First-principles data

When orthorhombic CrTlO3 (Pnma) is calculated with r2SCAN, the V/N is 11.1 A^3/atom.

We ran LDA (VWN) on an ultrathin sheet of tungsten disulfide and found that its computed smallest valence-to-conduction band gap at the same k-point is 1.998 eV.